{"formula": "(10-1)-oriented Ca₂AlSbO₆ surface", "sg": "P2₁/c, No. 14", "case": "outermost layer 2 O, subsurface O, from the bulk band edges", "xc": "DFT-r2SCAN", "CBM depth below vacuum [eV]": 2.73}
{"formula": "(010)-oriented CsTmZnTe₃ surface", "sg": "Cmcm, No. 63", "case": "outermost layer half a plane of Cs, subsurface half a plane of Cs and 2 Te, from the bulk band edges", "xc": "DFT-HSE06", "remark": "4f levels left out", "CBM depth below vacuum [eV]": 0.70}
{"formula": "HfSe₂", "case": "nanosheet", "xc": "r2SCAN+D3(BJ)", "CBM depth below vacuum [eV]": 4.91}
{"formula": "(001)-oriented Ga₂SiSe surface", "sg": "I-42d, No. 122", "case": "outermost layer half a plane of Ga, subsurface SiSe, from the bulk band edges", "xc": "DFT-HSE06", "CBM depth below vacuum [eV]": 3.42}
{"formula": "(31-2)-oriented Sr₅SeS₄ surface", "sg": "C2/m, No. 12", "case": "outermost layer Sr₅SeS₄, subsurface Sr₅SeS₄, from the bulk band edges", "xc": "DFT-HSE06", "CBM depth below vacuum [eV]": 1.81}
{"formula": "(11-22)-oriented LaCoSeO₆ surface", "sg": "P312, No. 149", "case": "outermost layer O, subsurface 2 O, from the bulk band edges", "xc": "r2SCAN+U", "CBM depth below vacuum [eV]": 3.44}
{"formula": "(10-10)-oriented KScSe₂ surface", "sg": "P-3m1, No. 164", "case": "13.6 Å film", "xc": "DFT-PBEsol", "CBM depth below vacuum [eV]": 3.40}
{"formula": "MgPdO3", "sg": "R3c", "case": "(10-11) surface, ending in O over Pd, O and Mg, from the bulk band edges", "xc": "DFT-r2SCAN", "CBM depth below vacuum [eV]": 5.79}
{"formula": "(001)-oriented Ni(N₂H₅)₂(SO₄)₂ surface", "sg": "P-1, No. 2", "case": "outermost layer H, subsurface H and 2 O, from the bulk band edges", "xc": "r2SCAN+U+rVV10", "CBM depth below vacuum [eV]": 1.95}
{"formula": "MnBr₂", "sg": "P6₃mc, No. 186", "case": "nanosheet, 3 layers", "xc": "DFT-HSE06", "remark": "doubtful", "CBM depth below vacuum [eV]": 3.25}
{"formula": "(010)-oriented Ti₂O(PO₄)₂ surface", "sg": "P-1, No. 2", "case": "outermost layer half a plane of O, subsurface P, from the bulk band edges", "xc": "DFT-HSE06", "CBM depth below vacuum [eV]": 5.86}
{"formula": "(100)-oriented Be₂Ge₂AsP₃ surface", "sg": "C2, No. 5", "case": "outermost layer half a plane of AsP, subsurface BeGe, from the bulk band edges", "xc": "DFT-HSE06", "CBM depth below vacuum [eV]": 4.30}
{"formula": "(10-11)-oriented LiSbS₂ surface", "sg": "R-3, No. 148", "case": "outermost layer Sb, subsurface S, from the bulk band edges", "xc": "DFT-r2SCAN", "CBM depth below vacuum [eV]": 3.88}
{"formula": "(001)-oriented CrThS₃ surface", "sg": "Pnma, No. 62", "case": "outermost layer 2 S, subsurface S, from the bulk band edges", "xc": "DFT-r2SCAN", "CBM depth below vacuum [eV]": 3.71}
{"formula": "(11-22)-oriented Ba₂CrNbO₆ surface", "sg": "P6₃/mmc, No. 194", "case": "outermost layer O (out of BaO₃), subsurface half a plane of BaO, O, Nb, BaO₂ (out of BaO₃), Cr, BaO₃, Cr, BaO₃, Nb, O, BaO, O, Nb, BaO₃ and Cr, from the bulk band edges", "xc": "r2SCAN+U", "CBM depth below vacuum [eV]": 2.53}
{"formula": "(101)-oriented Lu₂TiO₅ surface", "sg": "Pnma, No. 62", "case": "outermost layer O, subsurface Ti, Lu, O, 2 O, O, O, Ti, Lu, LuO and O, from the bulk band edges", "xc": "DFT-r2SCAN", "CBM depth below vacuum [eV]": 2.88}
{"formula": "(011)-oriented MgNb₂O₄ surface", "sg": "Pbcm, No. 57", "case": "outermost layer 2 O, subsurface MgNb, from the bulk band edges", "xc": "DFT-HSE06", "CBM depth below vacuum [eV]": 2.69}
{"formula": "Y(NO3)3", "sg": "P21/c", "case": "(101) surface, ending in half a plane of O over half a plane of N2O4, YO, half a plane of O and NO, from the bulk band edges", "xc": "r2SCAN+rVV10", "CBM depth below vacuum [eV]": 4.49}
{"formula": "(101)-oriented Na₂SnO₃ surface", "sg": "C2/c, No. 15", "case": "outermost layer O, subsurface Na₂SnO, from the bulk band edges", "xc": "DFT-HSE06", "CBM depth below vacuum [eV]": 2.03}
{"formula": "Ge3Sb4O12", "sg": "I-43d", "case": "(110) surface, ending in O over half a plane of Sb, O and Ge, from the bulk band edges", "xc": "DFT-HSE06", "CBM depth below vacuum [eV]": 2.39}
{"formula": "(01-12)-oriented Rb₃Cr(OH)₆ surface", "sg": "R-3c, No. 167", "case": "outermost layer half a plane of Rb, subsurface H, from the bulk band edges", "xc": "r2SCAN+U", "CBM depth below vacuum [eV]": 0.10}
{"formula": "CeB2O4Cl", "sg": "P-1", "case": "(001) surface, ending in Cl over Ce, from the bulk band edges", "xc": "r2SCAN+U", "CBM depth below vacuum [eV]": 4.39}
{"formula": "(010)-oriented BaRh₂Si₉ surface", "sg": "C2/c, No. 15", "case": "outermost layer half a plane of Si, subsurface Ba, from the bulk band edges", "xc": "DFT-HSE06", "CBM depth below vacuum [eV]": 4.55}
{"formula": "(110)-oriented MgFe₂O₄ surface", "sg": "Fd-3m, No. 227", "case": "outermost layer half a plane of O, subsurface half a plane of Fe, half a plane of O and MgFeO₂, from the bulk band edges", "xc": "r2SCAN+U", "CBM depth below vacuum [eV]": 4.43}